| Crystal | Symmetry | System | Method | VBM depth below vacuum [eV] |
|---|---|---|---|---|
| ordered CuIn0.5Ga0.5Te2(101) | No. 121 | outermost layer a half-occupied layer of In, subsurface Te, from the bulk band edges | HSE06 | 5.22 |
| Sr2NbN3(001) | No. 15 | outermost layer N, subsurface Sr, from the bulk band edges | r2SCAN | 4.40 |